## SrCuTeF (P4/nmm)
r²SCAN results
density: 5.98 g/cm³

## RuPd2Al3 (P4/mmm)
r²SCAN results
mean Bader basin volume (Ru): 23.1 Å³
mean Bader basin volume (Pd): 21.2 Å³
mean Bader basin volume (Al): 5.8 Å³

## Ag2As3 (C2/m)
r²SCAN results
nearest neighbours (As–As): 2.41 Å
nearest neighbours (Ag–As): 2.48 Å

## rutile SnO2 (P42/mnm)
r²SCAN + spin-orbit coupling results
undoped conductivity over relaxation time (900 K): 9e-05 ×10¹⁸ per Ω m s

## Ba6Y2Ti4O17 (P63/mmc)
r²SCAN results
remark: has imaginary modes
most imaginary phonon frequency: -70 cm-1
highest phonon frequency: 894 cm-1

## NbCoAuZn (P4mm)
r²SCAN results
field gradient Vzz (Zn): -0.46 ×10²¹ V/m²
field gradient's asymmetry (Zn): 0.00
quadrupole coupling size (Zn): 1.35 MHz
highest NQR line (Zn): 0.405 MHz

## KI(110) [Fm-3m]/AlInAs2(100) [P-4m2] [zincblende (110)] junction
r²SCAN+rVV10 with HSE06 band edges results
valence offset (film less substrate): -2.58 eV
conduction offset (film less substrate): 0.73 eV

## C6H14O9 (C2/c)
r²SCAN+rVV10 shifted to the HSE06 gap results
refractive index at 589 nm (along b): 1.57
refractive index at 589 nm (along c): 1.59
refractive index at 589 nm (along a): 1.62

## Hf6MnSb2 (P-62m)
r²SCAN results
magnetic moment: 0.00 μB/atom

## CaAgScTe3 (C2/m)
r²SCAN+rVV10 results
electrons per atom (filled shells, Ag 4d): 9.9
band centre from the valence band top (filled shells, Ag 4d): -4.59 eV
electrons per atom (filled shells, Sc 3d): 1.7
band centre from the valence band top (filled shells, Sc 3d): -2.67 eV
electrons per atom (filled shells, Te 5s): 1.8
band centre from the valence band top (filled shells, Te 5s): -11.30 eV

## Ba4AsPO (Cmcm), hole carriers
r²SCAN + spin-orbit coupling results
remark: The undoped crystal's own electrons and holes change the coefficient by 10 μV/K or more up to 10¹⁸ per cm³ at 900 K, and the second set's often at heavier doping and lower temperature too. Those values hang on the gap, and on giving electrons and holes the same relaxation time. r2SCAN usually makes a gap too narrow. HSE06 gives these bands a gap of 1.19 eV
Seebeck coefficient at 300 K (doping 1e+18 per cm³): 424 μV/K
Seebeck coefficient at 300 K (doping 1e+19 per cm³): 240 μV/K
Seebeck coefficient at 300 K (doping 1e+20 per cm³): 130 μV/K
Seebeck coefficient at 300 K (doping 1e+21 per cm³): 70 μV/K

## boron thiophosphate (I222)
r²SCAN+rVV10 results
highest phonon frequency: 747 cm-1
highest longitudinal phonon frequency at gamma: 747 cm-1
mean phonon frequency: 345 cm-1
Debye temperature of the mean phonon frequency: 661 K
widest phonon gap: 53 cm-1
zero point energy: 64.1 meV/atom

## fluorite-type PtSn2, neutral Sn vacancy (VSn), Sn-rich
r²SCAN results
formation energy: 0.35 eV

## SrHgZn2F8 (I-4)
r²SCAN results
mean Bader basin volume (Sr): 15.7 Å³
mean Bader basin volume (Hg): 16.9 Å³
mean Bader basin volume (Zn): 9.9 Å³
mean Bader basin volume (F): 14.0 Å³

## ZnGaPS (P3m1)
r²SCAN results
density: 4.12 g/cm³
cohesive energy: 3.40 eV/atom

## BaPd5 (P6/mmm)
r²SCAN results
unscreened plasma energy of free electrons: 4.19 eV
least unscreened plasma energy over polarisations: 3.78 eV
lowest plasmon: 7.39 eV
plasmonic quality −ε1/ε2 at 633 nm: 0.42
sunlight absorbed by an opaque piece: 40 %
daylight through a 10 nm film: 29 %